1. Fe3Al4 (C2/m): PET-OMat-S (machine-learned potential) (remark: doubtful: it relaxed to a cell whose proportions differ from the given one's by over 8%) unit cell volume (Z = 2) 187.7 Å³
2. Mg4HfTiO8 (P-1): r2SCAN meta-GGA unit cell volume (14 atoms) 169.5 Å³, volume per atom 12.11 Å³
3. KCr2OsO6 (P6322): r²SCAN+U unit cell volume (Z = 2) 296.6 Å³
4. Mg2In3 (R-3m): DFT (PBEsol) unit cell volume (hexagonal axes, 15 atoms) 352.1 Å³
5. Cu (Fm-3m): RPBE unit cell volume 49.46 Å³, number of atoms in the cell 4, volume per atom 12.36 Å³
6. Th4GeSe3 (I4/mmm): r2SCAN meta-GGA unit cell volume 429.0 Å³, number of formula units Z 2
7. Ca2LaTaO6 (R-3): GAM unit cell volume (hexagonal axes, 30 atoms) 446.1 Å³
8. CoPt3 (R-3m): DFT (PBEsol) unit cell volume (hexagonal axes) 169.4 Å³, number of atoms in the cell 12, volume per atom 14.12 Å³
9. shandite-type Ni3Sn2S2: r2SCAN meta-GGA unit cell volume (hexagonal axes, 21 atoms) 342.1 Å³
10. TlKPb2I6 (P4/mmm): DFT (PBEsol) unit cell volume 479.5 Å³, number of atoms in the cell 10
11. Hf3MoN2 (Amm2): SevenNet-0 (machine-learned potential) unit cell volume (12 atoms) 176.4 Å³
12. TaNb3Si3Ge (Pm): vdW-DF-cx unit cell volume 130.1 Å³, number of formula units Z 1
13. AgAuAl2S4 (I-4): TM unit cell volume (Z = 2) 331.1 Å³, volume per atom 20.70 Å³
14. SrMg6Al2 (P4/mmm): vdW-DF-cx unit cell volume (9 atoms) 220.2 Å³
15. hcp Ru (P63/mmc): SCAN unit cell volume (2 atoms) 26.74 Å³
16. WCrN (P4/nmm): DFT (PBE) unit cell volume 64.83 Å³, number of atoms in the cell 6, volume per atom 10.80 Å³
17. Zn5SeS4 (I-4m2): HSE06+D3 unit cell volume 396.2 Å³, number of atoms in the cell 20
18. Be2SnGePAs3 (P1): HSE06 hybrid DFT unit cell volume (8 atoms) 161.9 Å³
19. Ti2CO2 (I-4m2): MACE-MPA-0 (machine-learned potential) (remark: doubtful: it relaxed to a cell whose proportions differ from the given one's by over 8%) unit cell volume (Z = 2) 121.5 Å³
20. YRhAl2 (Cmcm): r2SCAN meta-GGA unit cell volume 301.0 Å³, number of atoms in the cell 16
21. Pb3O(BO3)F (Pbcm): r²SCAN+rVV10 unit cell volume 582.5 Å³, number of formula units Z 4
22. β-FeMoO4 (C2/m): r²SCAN+U unit cell volume (48 atoms) 661.9 Å³
23. EuNdC12 (Fm-3m): PBE+U unit cell volume (Z = 4) 555.0 Å³
24. CoPt7 (Fm-3m): r2SCAN meta-GGA unit cell volume (32 atoms) 478.3 Å³